Computed values

According to r2SCAN+rVV10, NpBr4F (space group I4/m, #87) has a DOS effective mass md* of the conduction band of 6.6 m_e, a Nc at 300 K of 4.3e+20 cm⁻³, a gap to the next-higher conduction band in the same spin channel of 0.00 eV, a separation between Ec↑ and Ec↓ of 0.73 eV, a hole effective mass mp* of 3.3 m_e and a m*_DOS,h of 2.8 m_e.
At the r2SCAN+rVV10 level, K6MnS4 (space group P6_3mc, #186) shows a DOS effective mass md* of the conduction band of 0.49 m_e, a Nc at 300 K of 8.7e+18 cm⁻³, a gap to the next-higher conduction band in the same spin channel of 1.05 eV, a hole effective mass mp* of 9.3 m_e, a m*_DOS,h of 11 m_e and an effective density of states for holes at T = 300 K of 8.7e+20 cm⁻³.